r²SCAN run on La2Ni12P7 (P-6) finished: lightness (L*) = 72, CIELAB red-green coordinate a* = 3, CIELAB b* (+ yellow, − blue) = 5, C* = 6